tetragonal SiGe7 (P-4m2)
functional: PET-MAD-S 1.6 (machine-learned potential)
unit-cell volume (8 atoms): 180.4 Å³

tetragonal PdNi (I41/amd)
functional: PBEsol
unit-cell volume: 101.1 Å³
number of formula units Z: 4

cubic Ag2O (Pn-3m)
functional: r²SCAN+D3(BJ)
unit-cell volume (Z = 2): 105.7 Å³

orthorhombic ThMgTe3 (Cmcm)
functional: r²SCAN
unit-cell volume: 616.0 Å³
number of formula units Z: 4

tetragonal Zn5RuSc (P4/mmm)
functional: MACE-MPA-0 (machine-learned potential)
remark: doubtful: it relaxed to a cell whose proportions differ from the given one's by over 8%
unit-cell volume: 120.8 Å³
number of formula units Z: 1
volume per atom: 17.26 Å³

cubic Nd63La (Fm-3m)
functional: r²SCAN
unit-cell volume (Z = 4): 9096 Å³

tetragonal CdCu2La2 (P4/mbm)
functional: PBEsol
unit-cell volume: 230.9 Å³
number of formula units Z: 2

Ca3MgZn3 (Imm2)
functional: WC
unit-cell volume (14 atoms): 342.7 Å³
volume per atom: 24.48 Å³

trigonal BeCaSbH (P3m1)
functional: TM
unit-cell volume (4 atoms): 67.08 Å³

Ag2ZnGa (I-4m2)
functional: optB88-vdW
unit-cell volume (Z = 2): 138.5 Å³
volume per atom: 17.32 Å³

monoclinic In3Ru7 (C2/m)
functional: HSE12s
unit-cell volume: 302.3 Å³
number of atoms in the cell: 20

rhombohedral PbGe3S2Te2 (R-3m)
functional: MACE-MPA-0 (machine-learned potential)
unit-cell volume (hexagonal axes, Z = 3): 608.9 Å³

Ca3Rh2P2 (Pbcm)
functional: r²SCAN
unit-cell volume (28 atoms): 554.7 Å³

Pt2Ni3Si4 (P3m1)
functional: r²SCAN+rVV10
unit-cell volume: 123.9 Å³
number of atoms in the cell: 9

cubic ThBa6O8 (Fm-3m)
functional: HSE06
unit-cell volume (60 atoms): 1317 Å³

MnP-type FeAs (Pnma)
functional: SevenNet-0 (machine-learned potential)
remark: doubtful: it relaxed to a cell whose proportions differ from the given one's by over 8%
unit-cell volume (Z = 4): 107.0 Å³

ZrHf2Al4 (I4/mmm)
functional: AM05
unit-cell volume: 260.9 Å³
number of atoms in the cell: 14

rhombohedral Ru9ReV2 (R3m)
functional: r²SCAN
unit-cell volume (hexagonal axes, 36 atoms): 488.2 Å³

orthorhombic SnGeS4 (Cmmm)
functional: MACE-MPA-0 (machine-learned potential)
unit-cell volume: 266.6 Å³
number of formula units Z: 2

CoAlNO (Pmc21)
functional: HSE06
remark: not the ground state
unit-cell volume: 88.24 Å³
number of formula units Z: 2

hexagonal Al2CuInO4 (P-6m2)
functional: LDA
unit-cell volume: 84.18 Å³
number of formula units Z: 1

cubic AlRh2Mn (Fm-3m)
functional: HISS
unit-cell volume: 219.2 Å³
number of atoms in the cell: 16
volume per atom: 13.70 Å³

monoclinic Hg3Cd3Se2Te4 (Cm)
functional: r²SCAN
unit-cell volume (Z = 2): 796.2 Å³

Ba2Sn (Pnma)
functional: r²SCAN+rVV10
unit-cell volume (Z = 4): 518.6 Å³
volume per atom: 43.22 Å³